Simulation summary

Cs₂LiGaP₂ [Ibam, #72]; r²SCAN+rVV10; d$_{NN}$(Ga–P): 2.44 angstrom; d$_{NN}$(Li–P): 2.68 angstrom; d$_{NN}$(Cs–P): 3.46 angstrom
C6H12O14P2Zn [P-1]; r²SCAN+rVV10; energy above the ground-state hull: 133 meV/atom; atomisation energy per atom: 4.65 eV per atom; ρ$_{calc}$: 2.30 g/cm³
NbFe$_2$Te$_3$ [P2$_1$/m], sheet, N = 2 layers; rVV10; cleavage energy: 0.5 J/m²
molybdenum triboride [R$\bar{3}$m]; DFT (r2SCAN); rate of change of the top mode's frequency with pressure: 5.5 cm-1/GPa; mode Grüneisen parameter γ of the highest optical phonon: 1.59; smallest Gruneisen parameter of phonon modes at 50 cm-1 and above: 0.0; modulus of volume elasticity: 277 GPa
lanthanum yttriate [R$\bar{3}$]; DFT (r2SCAN) (remark: without LO-TO splitting); highest phonon wavenumber at q = 0 (without LO–TO splitting): 555 cm⁻¹
CuInTiSe2S [Cmcm]; DFT (r2SCAN); plasma frequency: 0.51 eV; root mean square (RMS) electron velocity on the Fermi surface: 2.28 ×10⁵ m/s; λ × ρ$_0$: 463 ×10⁻¹⁶ Ω m²; minimum plasma frequency: 0.48 eV; max. plasma freq.: 0.55 eV; ρλ product along the best axis: 411 ×10⁻¹⁶ Ω m²
K$_2$AcNpTe$_4$ [P2/m]; r²SCAN+rVV10 shifted to the HSE06 gap; static index of refraction (electronic only): 2.40; high-frequency dielectric constant: 5.75; index of refraction at 589 nm: 2.67; long-wavelength refractive-index anisotropy: 0.196; optical anisotropy Δn (589 nm): 0.377; photon energy hν at the 1 per micron onset of direct absorption: 2.32 eV
MgPb2Sn3Te6 [C2/m]; PET-OMat-S (machine-learned potential); min. optical phonon freq. at Γ (imag. as negative): 16.35 cm⁻¹
VCrPd [P4/nmm]; DFT (r2SCAN); Fermi-level DOS projected onto V 3d orbitals (per eV per V atom): 0.89; Fermi-level DOS projected onto Cr 3d orbitals (per eV per Cr atom): 0.21; Fermi-level DOS projected onto Pd 4d orbitals (per eV per Pd atom): 0.23
Ti$_2$NiZn$_3$ [P6/mmm]; DFT (r2SCAN); imaginary dielectric function ε$_2$ (interband only) at 0.5 eV: 50; imaginary dielectric function ε$_2$ (interband only) at 0.75 eV: 42; imaginary dielectric function ε$_2$ (interband only) at 1 eV: 38; imaginary dielectric function ε$_2$ (interband only) at 1.25 eV: 33; imaginary dielectric function ε$_2$ (interband only) at 1.5 eV: 29; imaginary dielectric function ε$_2$ (interband only) at 2 eV: 20
potassium metaaluminate [P6$_3$/mmc]; DFT-LDA (remark: without LO-TO splitting); highest phonon wavenumber at q = 0 (without LO–TO splitting): 786 cm⁻¹
K3As [P63/mmc]; GW (G₀W₀@r²SCAN); calculated E$_{gap}$: 1.0 eV
ScBiO$_3$ [P2$_1$/c], (010)-oriented surface, film thickness 11.1 Å; hybrid DFT (HSE06); surface electron affinity χ: 3.0 eV
W$_5$Ag [Cmmm], -1% (001) biaxial strain; EAM (force field); min. optical phonon freq. at Γ (imag. as negative): 115.1 cm⁻¹
C$_{10}$H$_{12}$CdO$_8$ [C2/c]; r²SCAN+rVV10; energy above the ground-state hull: 174 meV/atom; atomisation energy per atom: 4.78 eV per atom; ρ$_{calc}$: 2.21 g/cm³
CaMn$_2$O$_4$ [P$\bar{1}$]; r²SCAN+U; V$_{zz}$(Ca): 3.47 ×10²¹ V/m²; electric field gradient asymmetry η at the calcium nucleus: 0.79; Ca quadrupolar coupling magnitude: 3.43 MHz; highest ν$_{NQR}$(Ca): 0.685 MHz; V$_{zz}$(Mn): -2.14 ×10²¹ V/m²; electric field gradient asymmetry η at the manganese nucleus: 0.60
ScZnIn [Imm2]; DFT (r2SCAN); magnetisation μ$_{0M}$: 0.025 T; spin polarisation P(E$_F$): 17 %
95.3ZrO$_2$·4.7La$_2$O$_3$ glass; r²SCAN+rVV10 (remark: a learned potential made the glass); 300 K min. thermal conductivity (Cahill-Pohl): 1.0 W/(m·K); glass-limit thermal conductivity from Cahill's formula for T ≫ Θ$_D$: 1.2 W/(m·K); longitudinal sound velocity v$_l$: 5.84 km s⁻¹; transverse speed of sound: 2.95 km s⁻¹
Ge$_2$TeSe [Pm], holes; HSE06 + SOC; maximum S²σ/τ at 300 K: 13 ×10¹⁰ W/(m K² s); maximum S²σ/τ at 600 K: 44 ×10¹⁰ W/(m K² s); maximum S²σ/τ at 900 K: 80 ×10¹⁰ W/(m K² s)
MoPt$_2$Zn [P4/mmm]; DFT (r2SCAN); absorption cross section per particle volume (C$_{abs}$/V) for a small sphere immersed in water, 400 to 700 nm: 12 μm²/μm³; absorption cross section per particle volume (C$_{abs}$/V) for a small sphere immersed in water, 700 to 1350 nm: 3.8 μm²/μm³
CsLiFeS2 [Cmme]; r²SCAN shifted to the HSE06 gap; calculated absorption onset relative to the band gap: 0.23 eV; photon energy hν at the 10 per micron onset of direct absorption: 2.49 eV; 589 nm absorption coefficient due to k-conserving transitions: 0.00 per μm; ideal solar conversion efficiency of a 0.5 micron thick PV cell without phonon-assisted absorption: 14.9 %
CaB$_5$O$_8$(OH)·H$_2$O [P2$_1$/c], oxygen vacancy defect, 4e site (0.39, 0.67, 0.28); r²SCAN+rVV10 with HSE06 band edges (remark: further charges may be stable); transition level ε(2+/0) measured from the VBM: 1.72 eV; transition level ε(2+/0) measured down from the CBM: 5.61 eV
SmAuSn [P6$_3$mc]; hybrid DFT (HSE06) (remark: 4f levels left out); calculated E$_{gap}$: 0.0 eV
Mg$_2$NiRhSb$_2$ [Ibam]; DFT (r2SCAN); real part of the dielectric function at 633 nm: 3.4; optical dielectric constant (imaginary part, 633 nm): 8.4